compound & space group & method & remark & result \\
\hline
orthorhombic Cu2SnTe3 & Imm2, orthorhombic & DFT-r2SCAN & - & unit-cell volume (12 atoms) 344.4 Å³ \\
Zr3BiN & Cmcm & revTPSS & - & unit-cell volume (20 atoms) 373.7 Å³ \\
hexagonal SrTcO3 & P6_3/mmc, hexagonal & DFT-r2SCAN & - & unit-cell volume 257.2 Å³; number of formula units Z 4; volume per atom 12.86 Å³ \\
monoclinic ZrSnS2Se2 & Cm, monoclinic & r2SCAN+D3(BJ) & - & unit-cell volume (12 atoms) 296.9 Å³; volume per atom 24.75 Å³ \\
MnFe3 & C2/m & MEAM (force field) & - & unit-cell volume (8 atoms) 95.44 Å³; volume per atom 11.93 Å³ \\
tetragonal Ti3Mo2Pt & P4/mmm, tetragonal & DFT-r2SCAN & - & unit-cell volume 93.90 Å³; number of atoms in the cell 6; volume per atom 15.65 Å³ \\
cubic ordered GaAs0.75P0.25 & P-43m, cubic & GFN1-xTB (tight binding) & - & unit-cell volume (8 atoms) 188.8 Å³ \\
BaMgMoWO8 & I-4 & BLYP & - & unit-cell volume (Z = 2) 358.3 Å³ \\
hexagonal Sc2VFe3 & P6_3/mmc, hexagonal & DFT-r2SCAN & - & unit-cell volume (Z = 2) 183.1 Å³ \\
orthorhombic Ta4V & Fmmm, orthorhombic & DFT-PBEsol & - & unit-cell volume 335.2 Å³; number of atoms in the cell 20; volume per atom 16.76 Å³ \\
monoclinic KAgZrTe3 & P2_1/m, monoclinic & r2SCAN+rVV10 & - & unit-cell volume (Z = 2) 367.0 Å³; volume per atom 30.58 Å³ \\
cubic YCu2Pb & Fm-3m, cubic & PET-OMAD-S (machine-learned potential) & - & unit-cell volume 294.9 Å³; number of formula units Z 4; volume per atom 18.43 Å³ \\
Cr2TaNbO8 & Imm2 & DFT-r2SCAN & - & unit-cell volume (24 atoms) 260.6 Å³; volume per atom 10.86 Å³ \\
monoclinic VH4O2Cl2 & C2/m, monoclinic & DFT-r2SCAN & not the ground state & unit-cell volume (18 atoms) 228.0 Å³; volume per atom 12.67 Å³ \\
trigonal FeMnCo2Ni8 & P-31m, trigonal & r2SCAN+rVV10 & - & unit-cell volume (12 atoms) 129.2 Å³ \\
tetragonal SiGe5N8 & I-4, tetragonal & DFT-PBE & - & unit-cell volume 315.7 Å³; number of formula units Z 2 \\